DFT results

Calculations on CaCdP2O7 (space group P-1) with r2SCAN yield an electron density-of-states effective mass of 0.53 m₀, an effective DOS Nc (T = 300 K) of 9.6e+18 cm⁻³, an energy separation between the two lowest conduction bands of 2.05 eV, an effective mass of holes of 4.8 m₀, a hole DOS mass mdh of 4.8 m₀ and a NV (300 K) of 2.7e+20 cm⁻³.
With HSE06, we obtain for monoclinic Ca2Ti3O8 (space group C2/m) a calculated smallest direct gap of 4.63 eV and a bandgap calculated with spin–orbit coupling (SOC) of 4.42 eV.
With r2SCAN, we obtain for hexagonal V4GeC2S (space group P-6m2) an E_form of -0.69 eV atom⁻¹.
Calculations on Sc3Hf2NbN6 (space group C2/m) with r2SCAN yield a hyperbolic window width of 0.00 eV and an avg. Im ε_inter for λ from 800 to 2500 nm of 28.